DFT results

| Crystal | Symmetry | Theory | Magnetic moment [μ_B/atom] |
|---|---|---|---|
| gallium borate | P6$_3$22 | r²SCAN | 0.00 |
| calcium phosphide (Ca$_5$P$_8$) | P$\bar{1}$ | r2SCAN+rVV10 | 0.00 |
| copper chromium fluoride (CuCrF$_5$) | P$\bar{1}$ | r2SCAN+U | 0.00 |
| beryllium gallium bromide (BeGa$_2$Br$_4$) | P2$_1$ | r2SCAN+rVV10 | 0.00 |